Computed values

* Mg$_{2}$CdCl$_{6}$ (No. 162): r2SCAN+rVV10 magnetic moment per atom 0.00 μB/atom
* hexagonal ReB$_{2}$ (No. 194), at a pressure of 16 GPa: GGA-PBE computed band gap 0.00 eV